Computed values

When NiSb2 on a ZnTe(001) substrate is calculated with r²SCAN with HSE06 band edges (remark: this method failed its lab check), the electron barrier is 1.57 eV and the hole barrier is 0.39 eV.
We ran r²SCAN+rVV10 with HSE06 band edges on the B1 TbTe(100)/hexagonal SrAgP(10-14) interface (remark: this method failed a lab check: a barrier's change between two metals on one substrate; 4f levels left out) and found that its electron barrier is 0.779 eV and its hole barrier is 0.164 eV.
When the tetragonal CuAl2(110)/cubic InAs(110) interface is calculated with r²SCAN+rVV10 with HSE06 band edges (remark: this method failed a lab check: a barrier's change between two metals on one substrate), the electron barrier is -0.54 eV and the hole barrier is 0.83 eV.
When ZrGa2 on GaAs(001) is calculated with r²SCAN with HSE06 band edges (remark: this method failed its lab check), the electron barrier is 0.38 eV and the hole barrier is 0.85 eV.